First-principles data

An Er atom occupying a Zn lattice site (ErZn) in ordered Mg0.5Zn0.5Se (P-4m2, #115) (at the defect's most favorable μ limit) was studied in r²SCAN+rVV10 with HSE06 band edges (remark: further charges may be stable), where its defect formation energy ΔHD,q (q = +1, EF = EV) equals -0.72 eV, its defect formation energy ΔHD,q (q = 0, EF = EV) equals 2.18 eV and its defect formation energy ΔHD,q (q = -1, EF = EV) equals 5.18 eV.
A missing In atom (VIn) in Zn3InGaO6 (R3m, #160) (at the defect's most favorable μ limit) was studied in r²SCAN with HSE06 band edges, where its defect formation energy ΔHD,q (q = 0, EF = EV) equals 6.78 eV and its defect formation energy ΔHD,q (q = -3, EF = EV) equals 11.17 eV.
Within r²SCAN with HSE06 band edges, Mg vacancy in MgZnO2 (R-3m) (in the growth that favours it most) is found to have a defect formation energy ΔHD,q (q = +2, EF = EV) of 3.18 eV, a defect formation energy ΔHD,q (q = -1, EF = EV) of 4.36 eV and a defect formation energy ΔHD,q (q = -2, EF = EV) of 5.73 eV.
A missing B atom (VB) in kotoite (Mg3(BO3)2) (at the defect's most favorable μ limit) was studied in r²SCAN with HSE06 band edges (remark: further charges may be stable), where its defect formation energy ΔHD,q (q = +2, EF = EV) equals 1.54 eV, its defect formation energy ΔHD,q (q = +1, EF = EV) equals 1.84 eV, its defect formation energy ΔHD,q (q = 0, EF = EV) equals 4.42 eV, its defect formation energy ΔHD,q (q = -1, EF = EV) equals 6.86 eV, its defect formation energy ΔHD,q (q = -2, EF = EV) equals 10.35 eV and its defect formation energy ΔHD,q (q = -3, EF = EV) equals 15.12 eV.
Al on Cu's site in AgCuAl2O4 (P-6m2) (in the growth that favours it most) was studied in r²SCAN with HSE06 band edges (remark: further charges may be stable), where its defect formation energy ΔHD,q (q = +2, EF = EV) equals 2.98 eV, its defect formation energy ΔHD,q (q = +1, EF = EV) equals 4.06 eV and its defect formation energy ΔHD,q (q = 0, EF = EV) equals 5.82 eV.
Within r²SCAN with HSE06 band edges, a Pb atom occupying a Bi lattice site (PbBi) in Bi6MgO8(SO4)2 (C2, #5) (4c site (0.15, 0.51, 0.65), most favorable growth conditions for this defect) (remark: further charges may be stable) is found to have a defect formation energy ΔHD,q (q = +1, EF = EV) of 0.76 eV, a defect formation energy ΔHD,q (q = 0, EF = EV) of 1.33 eV and a defect formation energy ΔHD,q (q = -1, EF = EV) of 2.29 eV.
Within r²SCAN with HSE06 band edges, a H interstitial defect (H_i) in Bi2Pt2O7 (Fd-3m, #227) (chemical potentials set by the host's decomposition products) is found to have a defect formation energy ΔHD,q (q = +1, EF = EV) of 0.32 eV, a defect formation energy ΔHD,q (q = 0, EF = EV) of 1.92 eV and a defect formation energy ΔHD,q (q = -1, EF = EV) of 4.13 eV.
Within r²SCAN with HSE06 band edges, a missing O atom (VO) in Ba2CaC6O6N6 (R-3, #148) (chemical potentials set by the host's decomposition products) (remark: further charges may be stable) is found to have a defect formation energy ΔHD,q (q = +2, EF = EV) of -1.14 eV, a defect formation energy ΔHD,q (q = +1, EF = EV) of -0.27 eV, a defect formation energy ΔHD,q (q = 0, EF = EV) of 2.00 eV, a defect formation energy ΔHD,q (q = -1, EF = EV) of 7.30 eV and a defect formation energy ΔHD,q (q = -2, EF = EV) of 13.32 eV.
A missing O atom (VO) in Ba3Dy4O9 (R32, #155) (position 9d, fractional coordinates 0.56, 0, 0, growth limit with the lowest E_form for this defect) was studied in r²SCAN with HSE06 band edges (remark: further charges may be stable; The perfect crystal gains by a distortion that a defect or a carrier set off in another calculation, so it is probably unstable at 0 K, and these numbers are for the undistorted form), where its defect formation energy ΔHD,q (q = +2, EF = EV) equals -5.80 eV, its defect formation energy ΔHD,q (q = +1, EF = EV) equals -2.77 eV and its defect formation energy ΔHD,q (q = 0, EF = EV) equals 1.16 eV.
Within r²SCAN with HSE06 band edges, S on P's site in Sr3(BO3)P (P63/mmc) (in the growth that favours it most) (remark: further charges may be stable) is found to have a defect formation energy ΔHD,q (q = +1, EF = EV) of -1.14 eV.
A N interstitial defect (N_i) in hexagonal La2O3 (P-3m1, #164) (at the defect's most favorable μ limit) was studied in r²SCAN with HSE06 band edges (remark: further charges may be stable), where its defect formation energy ΔHD,q (q = +3, EF = EV) equals -0.38 eV, its defect formation energy ΔHD,q (q = +2, EF = EV) equals 0.75 eV, its defect formation energy ΔHD,q (q = +1, EF = EV) equals 2.40 eV, its defect formation energy ΔHD,q (q = 0, EF = EV) equals 4.54 eV, its defect formation energy ΔHD,q (q = -1, EF = EV) equals 7.00 eV and its defect formation energy ΔHD,q (q = -2, EF = EV) equals 10.88 eV.
Within r²SCAN with HSE06 band edges, a K atom occupying a Si lattice site (KSi) in α-Si3N4 (6c site (0.08, 0.51, 0), most favorable growth conditions for this defect) (remark: further charges may be stable) is found to have a defect formation energy ΔHD,q (q = 0, EF = EV) of 7.65 eV, a defect formation energy ΔHD,q (q = -1, EF = EV) of 9.02 eV, a defect formation energy ΔHD,q (q = -2, EF = EV) of 12.15 eV and a defect formation energy ΔHD,q (q = -3, EF = EV) of 15.64 eV.
An In atom occupying a Cd lattice site (InCd) in ordered Cd0.5Zn0.5Se (R3m, #160) (at the defect's most favorable μ limit) was studied in r²SCAN+rVV10 with HSE06 band edges, where its defect formation energy ΔHD,q (q = +1, EF = EV) equals -1.20 eV and its defect formation energy ΔHD,q (q = 0, EF = EV) equals 0.51 eV.
Within r²SCAN with HSE06 band edges, a Mn atom occupying a Ba lattice site (MnBa) in cubic BaF2 (Fm-3m, #225) (at the defect's most favorable μ limit) is found to have a defect formation energy ΔHD,q (q = +2, EF = EV) of -5.55 eV, a defect formation energy ΔHD,q (q = +1, EF = EV) of -2.69 eV, a defect formation energy ΔHD,q (q = -1, EF = EV) of 8.59 eV, a defect formation energy ΔHD,q (q = -2, EF = EV) of 16.52 eV and a defect formation energy ΔHD,q (q = -3, EF = EV) of 25.24 eV.
A Bi-on-Ag antisite defect (BiAg) in AgBi2Se3Cl (P21/m, #11) (at the defect's most favorable μ limit) was studied in r²SCAN+rVV10 with HSE06 band edges (remark: further charges may be stable), where its defect formation energy ΔHD,q (q = +2, EF = EV) equals -1.10 eV, its defect formation energy ΔHD,q (q = +1, EF = EV) equals 0.00 eV and its defect formation energy ΔHD,q (q = 0, EF = EV) equals 1.10 eV.
A S interstitial (S_i) in orthorhombic GeS (at the defect's most favorable μ limit) was studied in r²SCAN+rVV10 with HSE06 band edges, where its defect formation energy ΔHD,q (q = -2, EF = EV) equals 5.20 eV.
Within r²SCAN with HSE06 band edges, an Al-on-Zn antisite defect (AlZn) in AgZn2AlSe4 (I-42m, #121) (at the defect's most favorable μ limit) is found to have a defect formation energy ΔHD,q (q = +1, EF = EV) of -0.85 eV and a defect formation energy ΔHD,q (q = 0, EF = EV) of 1.34 eV.
Within r²SCAN with HSE06 band edges, interstitial P in GaAl2P3 (Cc) (in the growth that favours it most) is found to have a defect formation energy ΔHD,q (q = +3, EF = EV) of 2.60 eV, a defect formation energy ΔHD,q (q = +2, EF = EV) of 2.61 eV, a defect formation energy ΔHD,q (q = +1, EF = EV) of 2.45 eV, a defect formation energy ΔHD,q (q = 0, EF = EV) of 3.63 eV and a defect formation energy ΔHD,q (q = -1, EF = EV) of 4.90 eV.
Within r²SCAN+rVV10 with HSE06 band edges, a Cl atom occupying a S lattice site (ClS) in AgBiP2S6 (P-1, #2) (2i site, fractional coordinates 0.18, 0.82, 0.08, growth regime where this defect forms most readily) is found to have a defect formation energy ΔHD,q (q = +1, EF = EV) of -0.44 eV and a defect formation energy ΔHD,q (q = -1, EF = EV) of 2.54 eV.
Within r²SCAN with HSE06 band edges, a Pb atom occupying a Bi lattice site (PbBi) in Ba2Bi2O5 (P21/c, #14) (at the defect's most favorable μ limit) is found to have a defect formation energy ΔHD,q (q = -1, EF = EV) of 1.61 eV.
Within r²SCAN with HSE06 band edges, a Mn atom occupying a Sc lattice site (MnSc) in Sr2BiScO6 (P21/c, #14) (at the defect's most favorable μ limit) (remark: further charges may be stable) is found to have a defect formation energy ΔHD,q (q = -1, EF = EV) of 3.93 eV, a defect formation energy ΔHD,q (q = -2, EF = EV) of 7.11 eV, a defect formation energy ΔHD,q (q = -3, EF = EV) of 10.30 eV and a defect formation energy ΔHD,q (q = -4, EF = EV) of 13.55 eV.
Within r²SCAN with HSE06 band edges, a Be atom occupying a B lattice site (BeB) in YB3O6 (Ibam, #72) (4b lattice site, (x, y, z) = (0.5, 0, 0.25), growth limit where this defect forms most easily) (remark: further charges may be stable) is found to have a defect formation energy ΔHD,q (q = 0, EF = EV) of 1.73 eV and a defect formation energy ΔHD,q (q = -1, EF = EV) of 3.20 eV.
A Ta atom occupying a Ge lattice site (TaGe) in ordered GeSe0.75S0.25 (P-1, #2) (2i site, fractional coordinates 0.24, 0.62, 0.62, growth regime where this defect forms most readily) was studied in r²SCAN+rVV10 with HSE06 band edges, where its defect formation energy ΔHD,q (q = +3, EF = EV) equals 2.12 eV, its defect formation energy ΔHD,q (q = +2, EF = EV) equals 2.12 eV, its defect formation energy ΔHD,q (q = +1, EF = EV) equals 2.49 eV, its defect formation energy ΔHD,q (q = 0, EF = EV) equals 3.15 eV, its defect formation energy ΔHD,q (q = -1, EF = EV) equals 4.12 eV and its defect formation energy ΔHD,q (q = -2, EF = EV) equals 5.36 eV.
Within r²SCAN with HSE06 band edges, a P-on-O antisite defect (PO) in YZnPO (R-3m, #166) (at the defect's most favorable μ limit) is found to have a defect formation energy ΔHD,q (q = +1, EF = EV) of 3.58 eV, a defect formation energy ΔHD,q (q = 0, EF = EV) of 3.12 eV and a defect formation energy ΔHD,q (q = -1, EF = EV) of 3.14 eV.